Mn3RhAs4 (P2/m) was studied in DFT-r2SCAN, where its Bader volume averaged over Mn sites equals 11.6 Å^3, its Bader volume averaged over Rh sites equals 16.4 Å^3 and its Bader volume averaged over As sites equals 21.8 Å^3.

Fr6H5Br (C2/m) was studied in r2SCAN+rVV10, where its Bader volume averaged over Fr sites equals 47.3 Å^3, its Bader volume averaged over H sites equals 20.8 Å^3 and its Bader volume averaged over Br sites equals 44.9 Å^3.

Within r2SCAN+rVV10, Nb$_{3}$Se$_{2}$S$_{4}$ (P3m1, trigonal) is found to have a Bader volume averaged over Nb sites of 13.0 Å^3, a Bader volume averaged over Se sites of 27.0 Å^3 and a Bader volume averaged over S sites of 24.6 Å^3.

NbVSnC (P$\bar{3}$m1, trigonal) was studied in DFT-r2SCAN, where its Bader volume averaged over Nb sites equals 13.7 Å^3, its Bader volume averaged over V sites equals 9.8 Å^3, its Bader volume averaged over Sn sites equals 23.8 Å^3 and its Bader volume averaged over C sites equals 11.6 Å^3.